First-principles data

compound  symmetry  functional  result
orthorhombic MoCd2NaF8  No. 65  r2SCAN+U  Mo–F nearest-neighbor distance 2.06 Å; Na–F nearest-neighbor distance 2.17 Å; Cd–F nearest-neighbor distance 2.19 Å
LaAuSn2  Immm  r²SCAN  Au–Sn nearest-neighbor distance 2.71 Å; La–Sn nearest-neighbor distance 3.31 Å
PbSn4S8  R-3m  r2SCAN+rVV10  Sn–S nearest-neighbor distance 2.61 Å; Pb–S nearest-neighbor distance 2.92 Å
trigonal MnCdMgTe3  No. 156  r2SCAN+rVV10  Mn–Te nearest-neighbor distance 2.73 Å; Mg–Te nearest-neighbor distance 2.78 Å; Cd–Te nearest-neighbor distance 2.81 Å
orthorhombic Ag3PdLa3  No. 44  r²SCAN  Pd–Ag nearest-neighbor distance 2.68 Å; shortest Ag–Ag bond length 2.85 Å; La–Pd nearest-neighbor distance 2.92 Å; La–Ag nearest-neighbor distance 3.13 Å
monoclinic Y3GdO6  No. 5  r²SCAN  Y–O nearest-neighbor distance 2.25 Å; Gd–O nearest-neighbor distance 2.27 Å
K3TlU2Te6  C2/m  r2SCAN+rVV10  U–Te nearest-neighbor distance 2.92 Å; Tl–Te nearest-neighbor distance 3.36 Å; K–Te nearest-neighbor distance 3.39 Å
tetragonal Na2Fr3F5  No. 139  r²SCAN  Na–F nearest-neighbor distance 2.21 Å; Fr–F nearest-neighbor distance 3.04 Å
Sr2UAmO6  P21/c  r2SCAN+U  U–O nearest-neighbor distance 2.14 Å; Am–O nearest-neighbor distance 2.33 Å; Sr–O nearest-neighbor distance 2.50 Å
tetragonal Al8Au4BaSi  No. 99  r²SCAN  Au–Al nearest-neighbor distance 2.58 Å; Al–Si nearest-neighbor distance 2.65 Å; Ba–Si nearest-neighbor distance 3.30 Å
rhombohedral UTl2RbCl6  No. 146  r2SCAN+U  U–Cl nearest-neighbor distance 2.77 Å; Tl–Cl nearest-neighbor distance 3.17 Å; Rb–Cl nearest-neighbor distance 3.21 Å
cubic Bi12Pt4Sr  No. 204  r2SCAN+rVV10  Pt–Bi nearest-neighbor distance 2.78 Å; Sr–Bi nearest-neighbor distance 3.71 Å